| compound | symmetry | functional | result |
|---|---|---|---|
| Ba2Ag3Al4Ge | P-4m2 | r²SCAN | hull distance 111 meV per atom; crystal binding energy relative to isolated atoms 3.35 eV/atom; Fermi-level density of states 0.61 per eV per atom; unrenormalized Sommerfeld coefficient γ_0 14.3 mJ/(mol K²); mass density 5.53 g/cm3 |
| La2Rh4InSn3 | P-4m2 | r²SCAN | hull distance 7 meV per atom; crystal binding energy relative to isolated atoms 4.96 eV/atom; Fermi-level density of states 0.68 per eV per atom; unrenormalized Sommerfeld coefficient γ_0 16.1 mJ/(mol K²); mass density 8.82 g/cm3; E_form (SOC) -0.784 eV/atom |